| Formula | Symmetry | Method | Result | experiment |
|---|---|---|---|---|
| Sr(ClO4)2 | C2/m | r²SCAN, harmonic | ratio of upper to lower edge energy of the lowest-energy phonon gap with the r2SCAN meta-GGA (taken as 1 if gapless) 2.16; E_ZPE (r2SCAN) 90.8 meV per atom; r²SCAN-calculated S_vib at 298 K 232 J/(mol K); r2SCAN harmonic phonon heat capacity at 298 K 178 J/(mol K) | Sr(ClO4)2 (phase not stated): standard entropy 247.7 J/(mol K) |
| PdMgF6 | R-3 | GGA-PBEsol | softest optical mode frequency at q = 0 (negative if unstable) 136.7 1/cm; direction-averaged CLTE at 300 K 20.72 ×10⁻⁶ K⁻¹; overall Grueneisen parameter (T = 300 K) 0.725; Cp(300 K) 162.88 J/(mol K); entropy at 298.15 K 171.92 J/(mol K) | - |